CaNiZnGe2 (space group I-4m2)
functional: r²SCAN
DOS at the Fermi level: 0.40 per eV per atom